| formula | space group | system | method | remark | result |
|---|---|---|---|---|---|
| monoclinic Pt₃Cu₄Sn | C2/m | - | PET-OMat-S (machine-learned potential) | - | Voigt–Reuss–Hill shear modulus 47.58 GPa; Young's modulus (Voigt–Reuss–Hill average) 130.1 GPa; ν_VRH 0.367; polycrystalline P-wave velocity 4.058 km/s; polycrystalline transverse sound velocity 1.862 km/s; Debye temperature ΘD from the average sound velocity 256.2 K |
| monoclinic Ca₂Zn₃Se₃TeS | Cm | - | PET-OMat-S (machine-learned potential) | - | Voigt–Reuss–Hill shear modulus 12.92 GPa; Young's modulus (Voigt–Reuss–Hill average) 34.71 GPa; ν_VRH 0.344; polycrystalline P-wave velocity 3.577 km/s; polycrystalline transverse sound velocity 1.746 km/s; Debye temperature ΘD from the average sound velocity 196.2 K |
| tetragonal TiNi₂Al₅ | I4/mmm | - | EAM (force field) | doubtful: it relaxed to a cell whose proportions differ from the given one's by over 8% | Voigt–Reuss–Hill shear modulus 31.20 GPa; Young's modulus (Voigt–Reuss–Hill average) 81.72 GPa; elastic stiffness coefficient c11 113.3 GPa; elastic stiffness coefficient c12 63.50 GPa; elastic stiffness coefficient c13 58.14 GPa; elastic stiffness coefficient c33 76.32 GPa |
| ScB3N4 | P-43m | - | DFT-PBEsol | - | Voigt–Reuss–Hill shear modulus 70.60 GPa; Young's modulus (Voigt–Reuss–Hill average) 194.9 GPa; elastic stiffness coefficient c11 400.3 GPa; elastic stiffness coefficient c12 207.3 GPa; elastic stiffness coefficient c44 57.17 GPa |
| monoclinic TiMo₄Co | C2/m | - | EAM (force field) | - | Voigt–Reuss–Hill shear modulus 90.92 GPa; Young's modulus (Voigt–Reuss–Hill average) 234.9 GPa; ν_VRH 0.292; polycrystalline P-wave velocity 5.910 km/s; polycrystalline transverse sound velocity 3.205 km/s; Debye temperature ΘD from the average sound velocity 428.5 K |
| tetragonal Sm₂ZnGa | P4/mmm | - | PET-OMat-S (machine-learned potential) | - | Voigt–Reuss–Hill shear modulus 25.27 GPa; Young's modulus (Voigt–Reuss–Hill average) 65.72 GPa; elastic stiffness coefficient c11 71.41 GPa; elastic stiffness coefficient c12 45.95 GPa; elastic stiffness coefficient c13 46.82 GPa; elastic stiffness coefficient c33 71.36 GPa |
| Sr2SI2 | C2/m | - | PET-OMAD-S+D3(BJ) (machine-learned potential) | - | Voigt–Reuss–Hill shear modulus 13.00 GPa; Young's modulus (Voigt–Reuss–Hill average) 33.11 GPa; ν_VRH 0.273 |
| tetragonal W₂VO₆ | P4₂/mnm | - | DFT-PBEsol | doubtful | Voigt–Reuss–Hill shear modulus 127.5 GPa; Young's modulus (Voigt–Reuss–Hill average) 332.0 GPa; elastic stiffness coefficient c11 391.5 GPa; elastic stiffness coefficient c12 282.5 GPa; elastic stiffness coefficient c13 200.0 GPa; elastic stiffness coefficient c33 374.3 GPa |
| orthorhombic SrCuInS₃ | Cmcm | - | MACE-MPA-0+D3(BJ) (machine-learned potential) | - | Voigt–Reuss–Hill shear modulus 23.91 GPa; Young's modulus (Voigt–Reuss–Hill average) 63.49 GPa; ν_VRH 0.328; polycrystalline P-wave velocity 4.334 km/s; polycrystalline transverse sound velocity 2.195 km/s; Debye temperature ΘD from the average sound velocity 269.0 K |
| trigonal AuIn₂SnBi | P3m1 | - | MACE-MPA-0 (machine-learned potential) | - | Voigt–Reuss–Hill shear modulus 10.74 GPa; Young's modulus (Voigt–Reuss–Hill average) 29.79 GPa; elastic stiffness coefficient c11 54.65 GPa; elastic stiffness coefficient c12 37.20 GPa; elastic stiffness coefficient c13 37.64 GPa; elastic stiffness coefficient c33 58.53 GPa |
| orthorhombic MgScMoO₄ | Imma | - | DFT-PBEsol | - | Voigt–Reuss–Hill shear modulus 59.37 GPa; Young's modulus (Voigt–Reuss–Hill average) 160.5 GPa; ν_VRH 0.352 |
| tetragonal AgTl₃As₂Se₂ | P4̄m2 | - | PET-OMAD-S (machine-learned potential) | - | Voigt–Reuss–Hill shear modulus 16.74 GPa; Young's modulus (Voigt–Reuss–Hill average) 44.81 GPa; elastic stiffness coefficient c11 75.48 GPa; elastic stiffness coefficient c12 25.68 GPa; elastic stiffness coefficient c13 39.28 GPa; elastic stiffness coefficient c33 57.60 GPa |
| monoclinic FeV₂S₄ | C2/m | - | SevenNet-l3i5 (machine-learned potential) | - | Voigt–Reuss–Hill shear modulus 45.24 GPa; Young's modulus (Voigt–Reuss–Hill average) 104.8 GPa; ν_VRH 0.158; polycrystalline P-wave velocity 4.876 km/s; polycrystalline transverse sound velocity 3.106 km/s; Debye temperature ΘD from the average sound velocity 417.2 K |
| Ta2Co2Ir3Rh | Fmmm | - | MACE-MPA-0 (machine-learned potential) | - | Voigt–Reuss–Hill shear modulus 164.7 GPa; Young's modulus (Voigt–Reuss–Hill average) 421.3 GPa; ν_VRH 0.279; polycrystalline P-wave velocity 5.622 km/s; polycrystalline transverse sound velocity 3.114 km/s; Debye temperature ΘD from the average sound velocity 426.8 K |
| monoclinic LaIrCo₂ | C2/m | - | SevenNet-0 (machine-learned potential) | - | Voigt–Reuss–Hill shear modulus 24.88 GPa; Young's modulus (Voigt–Reuss–Hill average) 69.27 GPa; elastic stiffness coefficient c11 190.7 GPa; elastic stiffness coefficient c12 125.8 GPa; elastic stiffness coefficient c13 60.90 GPa; elastic stiffness coefficient c33 131.5 GPa |
| Ag3Au3Sn2 | Pmm2 | 1 + 1 superlattice | PET-MAD-S 1.6 (machine-learned potential) | - | Voigt–Reuss–Hill shear modulus 16.09 GPa; Young's modulus (Voigt–Reuss–Hill average) 45.42 GPa; ν_VRH 0.412; polycrystalline P-wave velocity 2.939 km/s; polycrystalline transverse sound velocity 1.138 km/s; Debye temperature ΘD from the average sound velocity 143.3 K |